First-principles data

Compound	Symmetry	Case	Theory	Remark	Result
Y2PdSn4	Amm2, orthorhombic	-	r²SCAN	-	distance to the convex hull 54 meV/atom; atomisation energy per atom 4.27 eV/atom; electronic density of states at the Fermi level N(EF) 0.30 per eV per atom; band value of the electronic specific heat coefficient 5.04 mJ/(mol K²); density ρ 7.20 g/cm3; E_form (SOC) -0.648 eV/atom
Rb2YPaTe4	P2/m, monoclinic	-	r2SCAN+rVV10	-	distance to the convex hull 20 meV/atom; atomisation energy per atom 4.25 eV/atom; electronic density of states at the Fermi level N(EF) 0.27 per eV per atom; band value of the electronic specific heat coefficient 5.04 mJ/(mol K²); density ρ 5.59 g/cm3; E_form (SOC) -1.376 eV/atom
BaCaF	P4/nmm	-	r2SCAN+rVV10	-	distance to the convex hull 55 meV/atom; atomisation energy per atom 3.87 eV/atom; electronic density of states at the Fermi level N(EF) 0.27 per eV per atom; band value of the electronic specific heat coefficient 1.95 mJ/(mol K²); density ρ 3.17 g/cm3
Ba3GaS4Cl	Pnma, orthorhombic	-	r2SCAN+rVV10	-	heat capacity at constant volume (50 K) 86.4 J/(mol K); heat capacity at constant volume (100 K) 152.1 J/(mol K); heat capacity at constant volume (200 K) 197.1 J/(mol K); heat capacity at constant volume (298 K) 210.6 J/(mol K); heat capacity at constant volume (600 K) 220.5 J/(mol K); heat capacity at constant volume (1000 K) 223.2 J/(mol K)
VMoNbS6	Cm, monoclinic	-	PBEsol+DMFT	-	Sommerfeld coefficient γ 7.983 mJ/(mol K²)
Zr3AuZn3	Imm2, orthorhombic	-	r²SCAN	-	distance to the convex hull 69 meV/atom; atomisation energy per atom 3.91 eV/atom; electronic density of states at the Fermi level N(EF) 0.63 per eV per atom; band value of the electronic specific heat coefficient 10.43 mJ/(mol K²); density ρ 8.53 g/cm3; E_form (SOC) -0.369 eV/atom
InYAuAg	F-43m, cubic	-	GGA-PBEsol	-	minimum optical phonon frequency ω_min at the Γ point (imaginary modes negative) 79.50 cm^-1; mean linear expansion coefficient α at 300 K 15.79 10⁻⁶/K; macroscopic Grüneisen parameter at 300 K 2.324; isobaric heat capacity Cp at T = 300 K 101.80 J/(mol K); S(298.15 K) 188.00 J/(mol K)
CaSnF6	R-3	-	r²SCAN	-	entropy of lattice vibrations at 50 K 27.2 J/(mol K); entropy of lattice vibrations at 100 K 73.6 J/(mol K); entropy of lattice vibrations at 200 K 156.0 J/(mol K); entropy of lattice vibrations at 298 K 218.4 J/(mol K); entropy of lattice vibrations at 600 K 344.8 J/(mol K); entropy of lattice vibrations at 1000 K 443.2 J/(mol K)
Ba(SCN)Cl·H2O	Pnma	-	r2SCAN+rVV10	-	entropy of lattice vibrations at 50 K 24.8 J/(mol K); entropy of lattice vibrations at 100 K 71.2 J/(mol K); entropy of lattice vibrations at 200 K 145.6 J/(mol K); entropy of lattice vibrations at 298 K 199.2 J/(mol K); entropy of lattice vibrations at 600 K 306.4 J/(mol K); entropy of lattice vibrations at 1000 K 392.8 J/(mol K)
Pt8Al2Ge	C2/m	-	r²SCAN	-	distance to the convex hull 77 meV/atom; atomisation energy per atom 5.71 eV/atom; electronic density of states at the Fermi level N(EF) 0.38 per eV per atom; band value of the electronic specific heat coefficient 9.8 mJ/(mol K²); density ρ 16.53 g/cm3; E_form (SOC) -0.535 eV/atom
TiNi4H	Cmmm, orthorhombic	-	a learned potential, quasi-harmonic to first order, at constant pressure, without any electrons' part, on a structure that the potential relaxed and DFT didn't	-	heat capacity at constant pressure at 300 K by a learned potential 127.2 J/(mol K)
FeSi2	P4/mmm	(110) surface, 7.6 Å film	PBEsol+DMFT	-	Sommerfeld coefficient γ 5.433 mJ/(mol K²)
non-crystalline Ga0.35Sn0.33Zn0.32Ox	-	-	r2SCAN+rVV10	a learned potential made the glass	S_vib at T = 300 K 2.48 k_B per atom; phonon zero-point energy 66.6 meV/atom
Hf2Ni9Cu	P4/mmm, tetragonal	-	r²SCAN	-	distance to the convex hull 58 meV/atom; atomisation energy per atom 5.16 eV/atom; electronic density of states at the Fermi level N(EF) 0.54 per eV per atom; band value of the electronic specific heat coefficient 15.4 mJ/(mol K²); density ρ 10.95 g/cm3; E_form (SOC) -0.285 eV/atom
LiSr2AlSi2	Ibam, orthorhombic	-	r²SCAN	-	distance to the convex hull 0.0 meV/atom; atomisation energy per atom 3.51 eV/atom; electronic density of states at the Fermi level N(EF) 0.04 per eV per atom; band value of the electronic specific heat coefficient 0.66 mJ/(mol K²); density ρ 3.08 g/cm3
YPd2Ge2	I4/mmm, tetragonal	-	r²SCAN	-	heat capacity at constant volume (50 K) 47.5 J/(mol K); heat capacity at constant volume (100 K) 89.0 J/(mol K); heat capacity at constant volume (200 K) 113.5 J/(mol K); heat capacity at constant volume (298 K) 119.5 J/(mol K); heat capacity at constant volume (600 K) 123.5 J/(mol K); heat capacity at constant volume (1000 K) 124.0 J/(mol K)
ScAg8Al4	I4/mmm	-	r²SCAN	-	distance to the convex hull 27 meV/atom; atomisation energy per atom 3.33 eV/atom; electronic density of states at the Fermi level N(EF) 0.37 per eV per atom; band value of the electronic specific heat coefficient 11.3 mJ/(mol K²); density ρ 7.54 g/cm3
Ba2SnS4	P21/c	-	r2SCAN+rVV10	-	heat capacity at constant volume (50 K) 65.8 J/(mol K); heat capacity at constant volume (100 K) 114.1 J/(mol K); heat capacity at constant volume (200 K) 151.2 J/(mol K); heat capacity at constant volume (298 K) 163.1 J/(mol K); heat capacity at constant volume (600 K) 171.5 J/(mol K); heat capacity at constant volume (1000 K) 173.6 J/(mol K)
Co2Ga2Ge	P-3m1, trigonal	-	PBEsol+DMFT	-	Sommerfeld coefficient γ 9.725 mJ/(mol K²)
TaV5W6	Immm, orthorhombic	(0 0 1) surface plane, 13.0 Å film	PBEsol+DMFT	-	Sommerfeld coefficient γ 26.08 mJ/(mol K²)
La6Pd2In	Immm, orthorhombic	-	r²SCAN	-	distance to the convex hull 28 meV/atom; atomisation energy per atom 4.33 eV/atom; electronic density of states at the Fermi level N(EF) 0.85 per eV per atom; band value of the electronic specific heat coefficient 18.09 mJ/(mol K²); density ρ 6.77 g/cm3
MgBeSe2	I-42d, tetragonal	-	r²SCAN	-	minimum optical phonon frequency ω_min at the Γ point (imaginary modes negative) 100.4 cm^-1; mean linear expansion coefficient α at 300 K 6.555 10⁻⁶/K; macroscopic Grüneisen parameter at 300 K 0.738; isobaric heat capacity Cp at T = 300 K 86.80 J/(mol K); S(298.15 K) 108.20 J/(mol K)
Sc4Pd2Ga	R-3m, rhombohedral	-	r²SCAN	-	distance to the convex hull 102 meV/atom; atomisation energy per atom 4.54 eV/atom; electronic density of states at the Fermi level N(EF) 0.86 per eV per atom; band value of the electronic specific heat coefficient 14.21 mJ/(mol K²); density ρ 5.51 g/cm3
Ag2BeGeO4	I-4, tetragonal	-	r2SCAN, quasi-harmonic to first order, at constant pressure, with the electrons' part, if any	-	heat capacity at constant pressure at 300 K (r2SCAN) 152.0 J/(mol K)